Crystal & Symmetry & Case & Functional & Remark & E_vac − EF [eV] \\
\hline
(0 0 1)-oriented La3Au4Ge4 surface & Immm & outermost layer La, subsurface 2 Au & r²SCAN & - & 2.7 \\
BaSr2Ca3 & P4/mmm & (110) surface, 9.7 Å film & HSE & doubtful: the cells may differ in a second way, such as a distortion that only some of them made, so their differences needn't come from the stated change & 2.5 \\
La2Rh2CuGe3 & Amm2 & (100) surface, ending in LaRhGe2 over LaRhCuGe & r²SCAN & - & 3.9 \\
(1 0 1)-oriented Ni5AlP surface & P4/mmm & spin-paired calculation & r²SCAN & - & 4.3 \\
FeTi4S8 & C2/m & (20-1) surface, ending in 4 S over 4 Ti & r²SCAN & - & 5.7 \\
(1 0 0)-oriented Y3Rh surface & Pnma & 10.6 Å thin film & r²SCAN & - & 3.1 \\
(10-11)-oriented Zr3CN2 surface & P-3m1 & outermost layer half a layer of Zr, subsurface N, Zr and C & r²SCAN & - & 2.6 \\
(0 0 1)-oriented Fe3Pd4 surface & C2/m & outermost layer Pd, subsurface Pd and Fe & r²SCAN & - & 4.4 \\
(1 0 0)-oriented Ti3Sn surface & I4/mmm & 4.0 Å thin film & r²SCAN & - & 3.9 \\
(1 1 -1)-oriented Pt2Bi5 surface & C2/c & - & r²SCAN & - & 4.2 \\
Ba2Mg12Sn7 & P-3 & (11-20) surface, ending in Sn over Mg & r²SCAN & - & 2.9 \\
tulameenite (FePt2Cu) & - & (1 0 0) face, outermost layer FePt, subsurface PtCu & r²SCAN & - & 5.0 \\
Pd2MnSn & Fm-3m & (100) surface, ending in 2 Pd over MnSn & r²SCAN & - & 4.6 \\
La2AgSn2 & - & (100) film, about 8 Å thick, orientation given in the ordered crystal's axes, with yttrium in place of the outermost lanthanum & DFT-LDA & - & 3.5 \\
(0001)-oriented LaNi2Si surface & R-3m & outermost layer La, subsurface Ni & r²SCAN & - & 3.1 \\
(1 0 0)-oriented TaNb3C2 surface & Pmn2_1 & 6.1 Å thin film & HSE & - & 3.3 \\
(0 1 0)-oriented LuPdGa2 surface & Cmcm & - & r2SCAN+rVV10 & - & 4.5 \\
B20 PtAl & P213 & (110) surface, ending in Al over PtAl & r²SCAN & - & 4.7 \\
Pd16S7 & I-43m & (110) surface, ending in half a plane of Pd over S & r²SCAN & - & 4.9 \\
(0 0 1)-oriented Ca8Al3 surface & P-1 & outermost layer half a layer of Ca, subsurface Ca & r²SCAN & - & 2.4 \\
Au2In & - & (101) film, about 9 Å thick, with Bi for the outermost In & HSE & doubtful: this k-mesh is coarse for a metal & 4.1 \\
(10-11)-oriented ScZrAu2Ga2 surface & P-6m2 & outermost layer Zr, subsurface Ga & r²SCAN & - & 3.8 \\
(10-11)-oriented CaMg2Ag2Sn2 surface & R-3m & outermost layer half a layer of Sn, subsurface Mg & r²SCAN & - & 3.8 \\
RuIn3 & P42/mnm & (100) surface, 14.0 Å film & r²SCAN & - & 4.0 \\